Simulation summary

1. MgCdTe2 (space group Cm): r2SCAN volume of the conventional unit cell 1104 Å³, number of formula units Z 8, volume per atom 34.50 Å³
2. CaNiZnSi (space group Cmcm, No. 63): PBEsol conventional cell volume 275.8 Å³, number of formula units Z 4